Computed values

Compound; Space group; Functional; Result
Sb2O5; Cmcm; r2SCAN; "effective mass of holes in the c direction 0.55 m0; effective hole mass parallel to a 44 m0"
LaAgCdF6; P42nm; r2SCAN; hole eff. mass (ab plane) 5.5 m0